Simulation summary

Ca₂Au₂InAl₃ (010) surface (Cm), Ca₂Au₂InAl₃-terminated, with Ca₂Au₂InAl₃ beneath; DFT-r2SCAN; tensile surface stress averaged over directions 1.6 N/m
Sc₄In₃Al (104) surface (P4/mmm), Sc₄In₃Al-terminated, with Sc₄In₃Al beneath; DFT-r2SCAN; tensile surface stress averaged over directions 1.3 N/m